Formula, Space group, Theory, Result
Li15MgCd4, P4/mmm, r2SCAN meta-GGA, ρλ along the worst axis 14.0 ×10⁻¹⁶ Ω m²; current spin polarisation P 12 %
orthorhombic CaRh2Ga3, #63, r2SCAN meta-GGA, ρλ along the worst axis 22.2 ×10⁻¹⁶ Ω m²